DFT results

When Al₄GaAs₅ (Cm, #8) is calculated with DFT (r2SCAN), the conventional cell volume is 457.2 Å³, the number of formula units Z is 2 and the volume per atom is 22.86 Å³. When layered perovskite Sr2MoO4 (I4/mmm) is calculated with DFT (r2SCAN), the unit cell volume is 198.4 Å³, the number of formula units Z is 2 and the volume per atom is 14.17 Å³. When CdSrBa₂Te₄ (P2/m, #10) is calculated with hybrid DFT (HSE06), the volume of the conventional unit cell (8 atoms) is 304.4 Å³. We ran PET-OMat-S+D3(BJ) (machine-learned potential) on Ga₂TeSe (Cm, #8) and found that its cell volume V is 655.3 Å³ and its number of formula units Z is 6. When Fe₄TiMg (F4̄3m, #216) is calculated with DFT-PBEsol (remark: doubtful), the conventional cell volume (24 atoms) is 297.4 Å³. When SnNi₂PtSc₄ (R3̄m, #166) is calculated with HSEsol, the cell volume (hexagonal axes) is 419.0 Å³ and the number of atoms in the cell is 24. When Pb₃SnCGe₃ (P3m1, #156) is calculated with DFT (r2SCAN), the unit cell volume is 220.3 Å³ and the number of formula units Z is 1. We ran DFT (r2SCAN) on Ti3Ni4 (I4/mmm) and found that its unit cell volume (Z = 2) is 181.0 Å³.